First-principles data

When HfPd on an a-SiO2 substrate is calculated with r²SCAN with HSE06 band edges (remark: a learned potential made the glass; doubtful), the Schottky barrier Φ_p is 5.24 eV.
When amorphous Y0.8Mg0.2O1.4 on 4H-SiC is calculated with r²SCAN with hybrid band edges (remark: a learned potential made the glass), the ΔE_v (barrier for holes) is 2.487 eV.
When crystalline CrIr on an a-HfO2 substrate, interfacial oxygen 7 nm⁻² is calculated with r²SCAN with HSE06 band edges (remark: a learned potential made the glass; doubtful), the Schottky barrier Φ_p is 2.811 eV.
When amorphous Ti0.9Si0.1O2 on monolayer WSe2 is calculated with r²SCAN with hybrid band edges (remark: a learned potential made the glass; this method failed its lab check), the ΔE_v (barrier for holes) is 3.514 eV.
We ran r²SCAN with HSE06 band edges on crystalline W3ScN4 on amorphous HfO2 with 4.5 O/nm² between them (remark: a learned potential made the glass; doubtful) and found that its Schottky barrier Φ_p is 3.616 eV.
We ran r²SCAN with HSE06 band edges on crystalline TaWC2 on amorphous HfO2 with 4.5 O/nm² between them (remark: a learned potential made the glass; doubtful) and found that its Schottky barrier Φ_p is 3.775 eV.
We ran r²SCAN with HSE06 band edges on Mn on amorphous HfO2 (remark: a learned potential made the glass; doubtful) and found that its Schottky barrier Φ_p is 3.83 eV.
When Ta3Au on amorphous HfO2 is calculated with r²SCAN with HSE06 band edges (remark: a learned potential made the glass; doubtful), the Schottky barrier Φ_p is 4.007 eV.
We ran r²SCAN with HSE06 band edges on crystalline Ti3AlN4 on amorphous ZrO2 with 7 O/nm² between them (remark: a learned potential made the glass; doubtful) and found that its Schottky barrier Φ_p is 2.907 eV.
When Co3Rh on an a-SiO2 substrate is calculated with r²SCAN with HSE06 band edges (remark: a learned potential made the glass; doubtful), the Schottky barrier Φ_p is 4.906 eV.
We ran r²SCAN+rVV10 with HSE06 band edges on a VNi3 (101)/PdSe2 (001) Schottky contact (remark: this method failed a lab check: a barrier's change between two metals on one substrate) and found that its Schottky barrier Φ_p is 0.37 eV.